Formula  Space group  Method  Result  observed
CsTeSe  Cm  r2SCAN+rVV10  volumetric mass density 4.60 g/cm^3; formation energy with respect to competing phases 107 meV/atom; cohesive energy of the solid 2.76 eV per atom  -
CsH (cesium hydride)  P6/mmm  r2SCAN+rVV10  volumetric mass density 3.42 g/cm^3; formation energy with respect to competing phases 169 meV/atom; cohesive energy of the solid 1.69 eV per atom  CsH (B1, Fm-3m): density 3.4 g/cm³; CsH (Fm-3m): cohesive energy 82 kcal/mol
ZrOsP  P-62m  DFT-r2SCAN  volumetric mass density 11.27 g/cm^3; formation energy with respect to competing phases 26 meV/atom; cohesive energy of the solid 6.74 eV per atom; total DOS at the Fermi energy 0.67 per eV per atom  -
KLiCd2Bi2  Amm2  DFT-r2SCAN  volumetric mass density 6.02 g/cm^3; formation energy with respect to competing phases 26 meV/atom; cohesive energy of the solid 1.89 eV per atom; total DOS at the Fermi energy 0.014 per eV per atom  -